HSE06 predicts that Ga_Al in Zr3Ta2AlC2 in P3m1 (1/4 substitution) has an electronic density of states near the Fermi level (within about 0.4 eV) of 0.487 states/eV per atom.